Simulation summary

[HSE06 with spin–orbit coupling] Mo2SeS3 (space group P3m1): undoped conductivity over relaxation time (600 K) = 8.3e-05 ×10¹⁸ per Ω m s, undoped conductivity over relaxation time (900 K) = 0.0059 ×10¹⁸ per Ω m s
[r²SCAN with spin–orbit coupling] CsAuSe3 (space group C2/c) (remark: The undoped crystal's own electrons and holes change the coefficient by 10 μV/K or more up to 10¹⁸ per cm³ at 900 K, and the second set's often at heavier doping and lower temperature too. Those values hang on the gap, and on giving electrons and holes the same relaxation time. r2SCAN usually makes a gap too narrow. HSE06 gives these bands a gap of 1.71 eV): undoped conductivity over relaxation time (best conducting, 600 K) = 3.9e-05 ×10¹⁸ per Ω m s, undoped conductivity over relaxation time (best conducting, 900 K) = 0.0043 ×10¹⁸ per Ω m s, undoped conductivity over relaxation time (second, 600 K) = 2.8e-05 ×10¹⁸ per Ω m s, undoped conductivity over relaxation time (second, 900 K) = 0.0028 ×10¹⁸ per Ω m s, undoped conductivity over relaxation time (third, 600 K) = 1.7e-05 ×10¹⁸ per Ω m s, undoped conductivity over relaxation time (third, 900 K) = 0.0019 ×10¹⁸ per Ω m s
[r²SCAN with spin–orbit coupling] RhAgF4 (space group P21/c, no. 14) (remark: The undoped crystal's own electrons and holes change the coefficient by 10 μV/K or more up to 10¹⁸ per cm³ at 600 K and up to 10¹⁹ at 900 K, and the second set's often at heavier doping and lower temperature too. Those values hang on the gap, and on giving electrons and holes the same relaxation time. r2SCAN usually makes a gap too narrow. HSE06 gives these bands a gap of 2.27 eV): undoped conductivity over relaxation time (best conducting, 600 K) = 0.0036 ×10¹⁸ per Ω m s, undoped conductivity over relaxation time (best conducting, 900 K) = 0.087 ×10¹⁸ per Ω m s, undoped conductivity over relaxation time (second, 600 K) = 0.0027 ×10¹⁸ per Ω m s, undoped conductivity over relaxation time (second, 900 K) = 0.070 ×10¹⁸ per Ω m s, undoped conductivity over relaxation time (third, 600 K) = 0.0019 ×10¹⁸ per Ω m s, undoped conductivity over relaxation time (third, 900 K) = 0.045 ×10¹⁸ per Ω m s
[r²SCAN with spin–orbit coupling] BiKP2S6 (space group P21, no. 4): undoped conductivity over relaxation time (best conducting, 900 K) = 9.4e-05 ×10¹⁸ per Ω m s, undoped conductivity over relaxation time (second, 900 K) = 6.9e-05 ×10¹⁸ per Ω m s, undoped conductivity over relaxation time (third, 900 K) = 3.9e-05 ×10¹⁸ per Ω m s
[HSE06 with spin–orbit coupling] TiSb2 (space group I4/mcm): undoped conductivity over relaxation time (a, 300 K) = 62 ×10¹⁸ per Ω m s, undoped conductivity over relaxation time (a, 600 K) = 64 ×10¹⁸ per Ω m s, undoped conductivity over relaxation time (a, 900 K) = 70 ×10¹⁸ per Ω m s, undoped conductivity over relaxation time (c, 300 K) = 82 ×10¹⁸ per Ω m s, undoped conductivity over relaxation time (c, 600 K) = 82 ×10¹⁸ per Ω m s, undoped conductivity over relaxation time (c, 900 K) = 88 ×10¹⁸ per Ω m s
[HSE06 with spin–orbit coupling] In3AsTeSe2 (space group Cm): undoped conductivity over relaxation time (600 K) = 9.6e-05 ×10¹⁸ per Ω m s, undoped conductivity over relaxation time (900 K) = 0.0063 ×10¹⁸ per Ω m s
[r²SCAN with spin–orbit coupling] Al2CaC2 (space group P-3m1, no. 164) (remark: The undoped crystal's own electrons and holes change the coefficient by 10 μV/K or more up to 10¹⁸ per cm³ at 900 K, and the second set's often at heavier doping and lower temperature too. Those values hang on the gap, and on giving electrons and holes the same relaxation time. r2SCAN usually makes a gap too narrow. HSE06 gives these bands a gap of 1.59 eV): undoped conductivity over relaxation time (a, 600 K) = 0.00035 ×10¹⁸ per Ω m s, undoped conductivity over relaxation time (a, 900 K) = 0.025 ×10¹⁸ per Ω m s, undoped conductivity over relaxation time (c, 600 K) = 0.00013 ×10¹⁸ per Ω m s, undoped conductivity over relaxation time (c, 900 K) = 0.0098 ×10¹⁸ per Ω m s
[r²SCAN with spin–orbit coupling] BaZnPF (space group P4/nmm) (remark: The undoped crystal's own electrons and holes change the coefficient by 10 μV/K or more up to 10¹⁸ per cm³ at 600 K and up to 10¹⁹ at 900 K, and the second set's often at heavier doping and lower temperature too. Those values hang on the gap, and on giving electrons and holes the same relaxation time. r2SCAN usually makes a gap too narrow. HSE06 gives these bands a gap of 1.19 eV): undoped conductivity over relaxation time (a, 600 K) = 0.015 ×10¹⁸ per Ω m s, undoped conductivity over relaxation time (a, 900 K) = 0.25 ×10¹⁸ per Ω m s, undoped conductivity over relaxation time (c, 600 K) = 0.00056 ×10¹⁸ per Ω m s, undoped conductivity over relaxation time (c, 900 K) = 0.0069 ×10¹⁸ per Ω m s
[r²SCAN with spin–orbit coupling] Ba3In2O5Se (space group P4/mmm) (remark: The undoped crystal's own electrons and holes change the coefficient by 10 μV/K or more up to 10¹⁹ per cm³ at 900 K, and the second set's often at heavier doping and lower temperature too. Those values hang on the gap, and on giving electrons and holes the same relaxation time. r2SCAN usually makes a gap too narrow. HSE06 gives these bands a gap of 1.31 eV): undoped conductivity over relaxation time (a, 600 K) = 0.0023 ×10¹⁸ per Ω m s, undoped conductivity over relaxation time (a, 900 K) = 0.053 ×10¹⁸ per Ω m s, undoped conductivity over relaxation time (c, 600 K) = 0.0019 ×10¹⁸ per Ω m s, undoped conductivity over relaxation time (c, 900 K) = 0.046 ×10¹⁸ per Ω m s
[HSE06 with spin–orbit coupling] ZnCdTe2 (space group P-4m2, no. 115): undoped conductivity over relaxation time (900 K) = 0.00027 ×10¹⁸ per Ω m s
[r²SCAN with spin–orbit coupling] CuScTiS4 (space group Imma) (remark: The undoped crystal's own electrons and holes change the coefficient by 10 μV/K or more up to 10²⁰ per cm³ at 300 K, up to 10²⁰ at 600 K and up to 10²⁰ at 900 K, and the second set's often at heavier doping and lower temperature too. Those values hang on the overlap, and on giving electrons and holes the same relaxation time. r2SCAN can close a real gap. HSE06 gives these bands a gap of 0.34 eV): undoped conductivity over relaxation time (c, 300 K) = 2.6 ×10¹⁸ per Ω m s, undoped conductivity over relaxation time (c, 600 K) = 4.7 ×10¹⁸ per Ω m s, undoped conductivity over relaxation time (c, 900 K) = 7.9 ×10¹⁸ per Ω m s
[r²SCAN with spin–orbit coupling] RhTeCl (space group C2/m, no. 12) (remark: The undoped crystal's own electrons and holes change the coefficient by 10 μV/K or more up to 10¹⁸ per cm³ at 600 K and up to 10¹⁹ at 900 K, and the second set's often at heavier doping and lower temperature too. Those values, of which some even have their sign reversed, hang on the gap, and on giving electrons and holes the same relaxation time. r2SCAN usually makes a gap too narrow. HSE06 gives these bands a gap of 1.63 eV): undoped conductivity over relaxation time (best conducting, 600 K) = 0.0033 ×10¹⁸ per Ω m s, undoped conductivity over relaxation time (best conducting, 900 K) = 0.11 ×10¹⁸ per Ω m s, undoped conductivity over relaxation time (second, 600 K) = 0.0030 ×10¹⁸ per Ω m s, undoped conductivity over relaxation time (second, 900 K) = 0.096 ×10¹⁸ per Ω m s, undoped conductivity over relaxation time (third, 600 K) = 0.0025 ×10¹⁸ per Ω m s, undoped conductivity over relaxation time (third, 900 K) = 0.080 ×10¹⁸ per Ω m s
[r²SCAN with spin–orbit coupling] CaAgSb (space group Pnma) (remark: The undoped crystal's own electrons and holes change the coefficient by 10 μV/K or more up to 10¹⁸ per cm³ at 300 K, up to 10¹⁹ at 600 K and up to 10¹⁹ at 900 K, and the second set's often at heavier doping and lower temperature too. Those values hang on the gap, and on giving electrons and holes the same relaxation time. r2SCAN usually makes a gap too narrow. HSE06 gives these bands a gap of 0.33 eV): undoped conductivity over relaxation time (a, 600 K) = 0.51 ×10¹⁸ per Ω m s, undoped conductivity over relaxation time (a, 900 K) = 1.3 ×10¹⁸ per Ω m s, undoped conductivity over relaxation time (b, 300 K) = 0.34 ×10¹⁸ per Ω m s, undoped conductivity over relaxation time (b, 600 K) = 2.2 ×10¹⁸ per Ω m s, undoped conductivity over relaxation time (b, 900 K) = 4.9 ×10¹⁸ per Ω m s
[r²SCAN with spin–orbit coupling] YLaS2F2 (space group P4mm, no. 99): undoped conductivity over relaxation time (900 K) = 0.00017 ×10¹⁸ per Ω m s
[r²SCAN with spin–orbit coupling] β-vanadium pentoxide: undoped conductivity over relaxation time (best conducting, 900 K) = 0.00050 ×10¹⁸ per Ω m s, undoped conductivity over relaxation time (second, 900 K) = 0.00018 ×10¹⁸ per Ω m s, undoped conductivity over relaxation time (third, 900 K) = 2e-05 ×10¹⁸ per Ω m s
[r²SCAN with spin–orbit coupling] Pd4TiZr2Sb4 (space group I-42m, no. 121) (remark: The undoped crystal's own electrons and holes change the coefficient by 10 μV/K or more up to 10¹⁸ per cm³ at 600 K and up to 10¹⁹ at 900 K, and the second set's often at heavier doping and lower temperature too. Those values hang on the gap, and on giving electrons and holes the same relaxation time. HSE06 gives these bands a gap of 0.79 eV): undoped conductivity over relaxation time (300 K) = 1.1e-05 ×10¹⁸ per Ω m s, undoped conductivity over relaxation time (600 K) = 0.018 ×10¹⁸ per Ω m s, undoped conductivity over relaxation time (900 K) = 0.28 ×10¹⁸ per Ω m s